Computed values

At the r2SCAN level, InMoN2 in P63/mmc, no. 194 shows a cell volume V (Z = 2) of 94.96 Å³.
At the LDA level, GeSi2C2 in R3m, no. 160 shows a volume of the conventional unit cell (hexagonal axes) of 369.4 Å³ and a number of formula units Z of 6.
At the PBE+D3(BJ) level, AgZn5AlSn in R3m shows a unit-cell volume (hexagonal axes, Z = 3) of 416.4 Å³.
At the vdW-DF2 level, InGaSSe2 in R3m, no. 160 shows a cell volume (hexagonal axes, Z = 3) of 418.4 Å³.
According to HSE06, Hf2RuTiO8 in Cmmm, no. 65 has a unit cell volume (Z = 2) of 274.2 Å³.
At the rVV10 level, Sr2MgLi in P4mm, no. 99 shows a unit cell volume (Z = 1) of 142.9 Å³.
At the PET-OMat-S (machine-learned potential) level, LaZrP2 in R-3m, no. 166 shows a unit cell volume (hexagonal axes) of 268.0 Å³, a number of formula units Z of 3 and a volume per atom of 22.33 Å³.
According to optB88-vdW, BaPd2Zn in R-3m, no. 166 has a unit-cell volume (hexagonal axes, Z = 3) of 288.4 Å³.
At the PBE+D3(BJ) level, InGaTe2 in P63mc, no. 186 shows a unit cell volume (8 atoms) of 260.6 Å³.
According to MACE-MPA-0 (machine-learned potential), Sc2CoAs in Amm2, no. 38 has a unit-cell volume (8 atoms) of 139.7 Å³.
At the PET-MAD-S 1.6+D3(BJ) (machine-learned potential) level, BiScSe2Te in R3m shows a unit cell volume (hexagonal axes, Z = 3) of 418.7 Å³.
According to r2SCAN, Rb3BP2 in C2/c, no. 15 has a unit cell volume (24 atoms) of 783.6 Å³.
At the PET-OMat-S+D3(BJ) (machine-learned potential) level, Janus SnSSe shows a cell volume V (3 atoms) of 72.67 Å³.
According to PBE+U, Mn3CoP4O16 in Pm, no. 6 has a cell volume (Z = 1) of 287.8 Å³ and a volume per atom of 11.99 Å³.
At the LDA level, Ti4CuGaN2 in P-6m2 shows a volume of the conventional unit cell of 96.49 Å³, a number of atoms in the cell of 8 and a volume per atom of 12.06 Å³.
At the PBEsol level, ZnAlAsS in R3m, no. 160 shows a unit cell volume (hexagonal axes, Z = 3) of 253.3 Å³.
At the HSEsol level, RbAuI3 in I4/mmm, no. 139 shows a unit-cell volume (Z = 4) of 798.6 Å³.
According to PBEsol, BaEu3H4Cl4 in I4mm, no. 107 has a volume of the unit cell (Z = 2) of 449.2 Å³.
According to PET-MAD-S 1.6 (machine-learned potential), HfTiZn4Al6 in I-42m has a volume of the unit cell (24 atoms) of 400.7 Å³ and a volume per atom of 16.70 Å³.
According to PBEsol, InGaAlN3 in P3m1 has a cell volume V (6 atoms) of 74.32 Å³.
At the MACE-MPA-0 (machine-learned potential) level, SrCaPb2O6 in P4/mmm, no. 123 shows a unit-cell volume (10 atoms) of 154.9 Å³.
According to EAM (force field), Fe4PtNi in P6/mmm has a cell volume V (6 atoms) of 68.52 Å³.
At the PBE level, Li2TaPO6 in R3 shows a unit cell volume (hexagonal axes, Z = 3) of 299.4 Å³.
At the PBEsol level, PbGeSTe in R3m, no. 160 shows a cell volume V (hexagonal axes) of 311.9 Å³, a number of formula units Z of 3 and a volume per atom of 25.99 Å³.
According to r2SCAN, CeFe4B4 in P42/n, no. 86 has a cell volume V (18 atoms) of 190.3 Å³.
According to r²SCAN-L, V3Mo2 in Fmmm has a unit cell volume of 284.8 Å³, a number of atoms in the cell of 20 and a volume per atom of 14.24 Å³.
According to LDA, Zn5S2SeTe2 in R3m, no. 160 has a unit cell volume (hexagonal axes) of 680.0 Å³ and a number of formula units Z of 3.
According to PET-MAD-S 1.6 (machine-learned potential), Cs2TiWCl6 in P-3m1 has a cell volume V (10 atoms) of 266.4 Å³ and a volume per atom of 26.64 Å³.
At the r²SCAN+D3(BJ)+SOC level, LaYCu2Ge2 in P-3m1 shows a volume of the unit cell (6 atoms) of 120.7 Å³.
According to r²SCAN+rVV10, TlAuSe in C2/m, no. 12 has a unit-cell volume (12 atoms) of 330.7 Å³ and a volume per atom of 27.56 Å³.
According to SevenNet-l3i5 (machine-learned potential), KLi3Ta4O12 in Im-3, no. 204 has a volume of the unit cell of 457.2 Å³ and a number of formula units Z of 2.
At the PBEsol level, ScCu2GaO4 in P-3m1, no. 164 shows a cell volume (Z = 1) of 93.85 Å³.